Computed values

## Sr4Sn4O11 (space group P1)
r2SCAN meta-GGA results
valence-band Fröhlich constant: 2.83
polaron binding energy Ep (holes): 151 meV
polaron effective mass mp* (holes): 1.9 m_e
average ħω_LO: 51 meV

## CaTiSi2O7 (space group C2)
r2SCAN meta-GGA results
valence-band Fröhlich constant: 5.45
polaron binding energy Ep (holes): 428 meV
average ħω_LO: 70 meV

## MgAs2Te4 (space group R-3m)
r2SCAN+rVV10 and r2SCAN results
valence-band Fröhlich constant: 0.886
polaron binding energy Ep (holes): 17 meV
polaron effective mass mp* (holes): 0.90 m_e
average ħω_LO: 20 meV

## M-type HoTaO4
r2SCAN meta-GGA results
valence-band Fröhlich constant: 4.00
polaron binding energy Ep (holes): 287 meV
average ħω_LO: 68 meV